Simulation summary

r2SCAN run on GaN(000-1)–TiPt8 interface finished: interfacial energy = 0.68 J/m^2
LDA run on Ca4TiN4 (P-1), Bi substituting for Ti, 1 in 4 finished: theoretical E_LUMO − E_HOMO = 0.086 eV
r2SCAN run on monoclinic Ba2Ag2CuZnF14 (C2/c, monoclinic) finished: ratio of bulk modulus to shear modulus = 2.79, speed of longitudinal sound waves = 4.14 km/s, transverse wave speed c_T = 2.04 km/s, average sound speed v_avg = 2.29 km/s, Debye temperature = 285 K, minimal lattice thermal conductivity (k_min) = 0.80 W m⁻¹ K⁻¹
HSE06 + spin-orbit coupling run on tetragonal strontium zirconium oxide Sr3Zr2O7 (I4/mmm, tetragonal), conduction-band electrons finished: largest ratio of power factor to scattering time at 600 K with a thermopower of at least 100 μV/K in magnitude = 14 ×10¹⁰ W/(m K² s)
r2SCAN+rVV10 and r2SCAN run on rhombohedral CdIn4P4Se (R3m, rhombohedral) finished: Frohlich constant for electrons = 0.149, conduction-band polaron binding energy = 5.5 meV, electron polaron effective mass = 0.080 m_0, Fröhlich α (holes) = 0.407, h⁺ polaron binding energy = 15 meV, polaron-renormalized hole effective mass = 0.72 m_0
r2SCAN+rVV10 run on monoclinic lithium samarium dysprosium telluride Li3Sm2DyTe6 (C2/m, monoclinic) finished: conduction-band density-of-states effective mass = 1.0 m_0, 300 K effective density of conduction-band states N_C = 2.7e+19 cm^-3, CB1–CB2 separation = 0.39 eV, m_h* = 0.54 m_0, m_h* (DOS) = 1.2 m_0, N_v at 300 K = 3.3e+19 cm^-3
HSE06 run on cubic ScPtCoIn intermetallic (F-43m, cubic) finished: B_0 = 128 GPa
HSE06 run on monoclinic lanthanum copper sulfide LaCuS2 (P2_1/c, monoclinic), zirconium substitutional on lanthanum (remark: further charges may be stable) finished: donor level (+/0) above E_v = 1.70 eV, donor level (+/0) below E_c = 0.49 eV
r2SCAN + spin-orbit coupling run on monoclinic C6H6N4O4 (Cc, monoclinic) finished: hole-band spin splitting = 1 meV, spin splitting of the conduction band = 0.00 meV
HISS run on cubic HfPd3 intermetallic (Pm-3m, cubic) finished: theoretical band gap = 0.00 eV
r2SCAN run on cubic rubidium potassium aluminum fluoride Rb2KAlF6 (Fm-3m, cubic) finished: B_0 = 45 GPa
r2SCAN run on TaNi8 (I4/mmm) finished: density of states at the Fermi level = 1.07 per eV per atom
GW (G0W0@HSE06) run on orthorhombic Pb4SnS3Se2 (Imm2, orthorhombic) finished: theoretical min. direct gap = 0.424 eV
r2SCAN run on tetragonal V5Mn4Fe intermetallic (P4/mmm, tetragonal) finished: wavelength of the reflectance dip = 500 nm, reflectance R(λ_dip) = 47 %
PBEsol+D3(BJ) run on trigonal Sr3S2Te (P-3m1, trigonal) finished: frequency of the lowest Γ-point optical mode (negative values denote imaginary frequencies) = 83.25 cm^-1
r2SCAN+rVV10 run on orthorhombic cesium tetrabromozincate (Pnma, orthorhombic) finished: one-dimensional rms displacement of Cs atoms at 0 K = 0.056 Å, one-dimensional rms displacement of Zn atoms at 0 K = 0.052 Å, one-dimensional rms displacement of Br atoms at 0 K = 0.061 Å
r2SCAN+rVV10 run on monoclinic Eu2Ge2Se5 (P2_1/c, monoclinic) finished: average Eu Bader charge = 1.50 e, average Ge Bader charge = 0.77 e, average Se Bader charge = -0.91 e
r2SCAN+rVV10 run on BaAu2S2 (I41/amd) finished: first moment of the normalized barium partial phonon density of states = 80 cm^-1, first moment of the normalized gold partial phonon density of states = 69 cm^-1, first moment of the normalized sulfur partial phonon density of states = 264 cm^-1
r2SCAN run on orthorhombic CoZn2Ga intermetallic (Pmmn, orthorhombic) finished: 3d-projected electron count per Co site in the occupied bands = 8.2, occupied Co 3d band centre relative to E_F = -1.55 eV, 3d-projected electron count per Zn site in the occupied bands = 9.9, occupied Zn 3d band centre relative to E_F = -7.93 eV, 4s-projected electron count per Ga site in the occupied bands = 1.4, occupied Ga 4s band centre relative to E_F = -7.42 eV
r2SCAN run on monoclinic WAl4 intermetallic (Cm, monoclinic) finished: shear modulus G = 84.4 GPa, tensile modulus = 207 GPa, Poisson's ratio ν = 0.23, volumetric mass density = 6.12 g/cm³, bulk modulus B = 125 GPa, Ranganathan–Ostoja-Starzewski anisotropy index = 0.31 [experimental value: density 6.04 g/cm³ (X-ray)]
r2SCAN+rVV10 with HSE06 band edges run on monoclinic Cu2ZnGeTe3S (Cm, monoclinic), antimony substitutional on germanium (remark: further charges may be stable) finished: ZPL energy for hole capture by the 0 charge state = 0.27 eV, Franck–Condon relaxation energy on hole trapping by the 0 charge state = 0.09 eV, average phonon energy for hole capture in charge state 0 = 15 meV, lower bound on the HR factor for hole capture at charge 0 = 6.0, classical hole capture barrier (q = 0) = 0.09 eV, peak photon energy emitted if hole capture by the 0 charge state is radiative = 0.18 eV
r2SCAN+rVV10 run on Ba4BiTe2 (I41/amd) finished: saturation magnetisation μ_0M_s = 0.034 T, P(E_F) = 47 %
r2SCAN run on orthorhombic La3Ga3Al8 intermetallic (Immm, orthorhombic) finished: B_0 = 69 GPa
r2SCAN run on trigonal Ba2(BO3)I (P-3m1, trigonal) finished: minimum B–O interatomic distance = 1.39 Å, minimum Ba–O interatomic distance = 2.59 Å, minimum Ba–I interatomic distance = 3.48 Å
LDA run on PbSnTe2 (R3m), +2.4% uniaxial strain along [1-100], other dimensions held finished: frequency of the lowest Γ-point optical mode (negative values denote imaginary frequencies) = 46.25 cm^-1
r2SCAN + spin-orbit coupling run on rhombohedral zinc indium aluminum oxide Zn3InAlO6 (R3m, rhombohedral), holes finished: S (900 K, doping 1e+18 cm⁻³) = 747 μV K⁻¹, S (900 K, doping 1e+19 cm⁻³) = 549 μV K⁻¹, S (900 K, doping 1e+20 cm⁻³) = 352 μV K⁻¹, S (900 K, doping 1e+21 cm⁻³) = 166 μV K⁻¹
r2SCAN + spin-orbit coupling run on monoclinic CsCN5 (P2_1/c, monoclinic) finished: SOC-corrected r2SCAN band gap = 2.41 eV
r2SCAN run on elpasolite Na2LiAlH6 finished: electric field gradient V_zz at Na = 0.00 ×10²¹ V/m², electric field gradient V_zz at Li = 0.00 ×10²¹ V/m², electric field gradient V_zz at Al = 0.00 ×10²¹ V/m², electric field gradient V_zz at H = 0.75 ×10²¹ V/m², H quadrupolar asymmetry parameter η_Q = 0.00, abs(C_Q) for H = 0.052 MHz
r2SCAN run on trigonal magnesium cadmium mercury telluride Mg3Cd2HgTe6 (P3m1, trigonal) finished: directional harmonic mean hole mass ⟨1/m_h*⟩⁻¹ = 0.283 m_0
r2SCAN with HSE06 band edges run on LaNb/a-ZrO2 (remark: a learned potential made the glass; doubtful) finished: hole injection barrier = 4.344 eV
r2SCAN+rVV10 run on orthorhombic Fr2LiPS4 (Fddd, orthorhombic) finished: conduction-band density-of-states effective mass = 0.93 m_0, 300 K effective density of conduction-band states N_C = 2.2e+19 cm^-3, CB1–CB2 separation = 0.09 eV, m_h* = 3.2 m_0, m_h* (DOS) = 3.8 m_0, N_v at 300 K = 1.9e+20 cm^-3
the Bethe-Salpeter equation for an X-ray absorption spectrum (on r2SCAN's bands) run on NOF (P212121) finished: O K-edge XANES first-peak cross section (BSE) = 5.00 Mb